r²SCAN+rVV10 predicts that C8H14O12Sr2 (P21/c, #14) has an average Bader volume of Sr of 16.5 Å3, an average Bader volume of H of 3.7 Å3, an average Bader volume of C of 6.2 Å3 and an average Bader volume of O of 16.6 Å3.

r²SCAN predicts that Mg6PtGa (I4/mmm, #139) has an average Bader volume of Mg of 13.0 Å3, an average Bader volume of Pt of 44.4 Å3 and an average Bader volume of Ga of 31.7 Å3.

r²SCAN+rVV10 gives Hf(HPO4)2·H2O (P21/c, #14) an average Bader volume of Hf of 9.8 Å3, an average Bader volume of H of 1.9 Å3, an average Bader volume of P of 2.7 Å3 and an average Bader volume of O of 16.3 Å3.

r²SCAN gives LaGa2Sn (P4/mmm, #123) an average Bader volume of La of 22.2 Å3, an average Bader volume of Ga of 22.6 Å3 and an average Bader volume of Sn of 28.0 Å3.

r²SCAN predicts that La4Al2O9 (P21/c, #14) has an average Bader volume of La of 19.2 Å3, an average Bader volume of Al of 3.6 Å3 and an average Bader volume of O of 17.0 Å3.

r²SCAN+rVV10 predicts that C16H18Au2Cl2S2 (P21/c, #14) has an average Bader volume of Au of 33.0 Å3, an average Bader volume of C of 10.3 Å3, an average Bader volume of H of 6.3 Å3, an average Bader volume of S of 21.2 Å3 and an average Bader volume of Cl of 31.2 Å3.

r²SCAN gives SrAg2Zn9 (R-3m) an average Bader volume of Sr of 17.3 Å3, an average Bader volume of Ag of 20.1 Å3 and an average Bader volume of Zn of 15.4 Å3.

r²SCAN predicts that U4PSe3 (P2/m) has an average Bader volume of U of 22.5 Å3, an average Bader volume of P of 25.9 Å3 and an average Bader volume of Se of 27.1 Å3.

r²SCAN predicts that Ta6NiGa2 (P-62m, #189) has an average Bader volume of Ta of 16.5 Å3, an average Bader volume of Ni of 15.0 Å3 and an average Bader volume of Ga of 17.3 Å3.

r²SCAN+rVV10 predicts that Tl2ScSbTe4 (P2/m, #10) has an average Bader volume of Tl of 31.5 Å3, an average Bader volume of Sc of 12.3 Å3, an average Bader volume of Sb of 24.8 Å3 and an average Bader volume of Te of 39.7 Å3.

r²SCAN predicts that Fe4Pt5Ag (P4/mmm, #123) has an average Bader volume of Fe of 10.0 Å3, an average Bader volume of Pt of 17.8 Å3 and an average Bader volume of Ag of 14.9 Å3.

r²SCAN predicts that LiSr2Pt4Ge3 (P-4m2, #115) has an average Bader volume of Li of 3.3 Å3, an average Bader volume of Sr of 17.7 Å3, an average Bader volume of Pt of 26.1 Å3 and an average Bader volume of Ge of 16.9 Å3.